Ta (Im-3m) by PBE → cell volume V 36.58 Å³, number of atoms in the cell 2
Zr4Ti3W5 (No. 38) by PBE → cell volume V 447.8 Å³, number of formula units Z 2
Ca6ZrSe8 (No. 225) by HSE06 → volume of the unit cell (Z = 4) 1641 Å³, volume per atom 27.36 Å³
Ta2Al (I41/amd) by r2SCAN → unit cell volume 410.8 Å³, number of formula units Z 8, volume per atom 17.11 Å³
ZnSnO3 (C2/m) by rigid-ion Morse (force field) → volume of the unit cell (20 atoms) 242.4 Å³
Mn7CuN2 (P4/mmm) by PBEsol (remark: doubtful: the cell isn't fully relaxed) → unit cell volume 100.7 Å³, number of formula units Z 1
NbW4MoC6 (No. 187) by PET-OMat-S (machine-learned potential) → unit cell volume (Z = 1) 128.7 Å³
HgSbO2I (No. 11) by HSE06 (remark: doubtful: it relaxed to a cell whose proportions differ from the given one's by over 8%) → conventional cell volume 258.1 Å³, number of formula units Z 2